With an optimally tuned hybrid (PBE-based), we obtain for LiNbRb₂S₄ (Fddd) a tuned short-range exact-exchange mixing parameter of 30.1 % and a quadratic spread of the Wannier function used to tune the functional of 2.19 Å².